1. Ti<sub>4</sub>Hg<sub>2</sub>LaNaO<sub>12</sub> in Imm2, orthorhombic, no spin: r²SCANh calculated direct band gap 2.93 eV, density 6.93 g/cc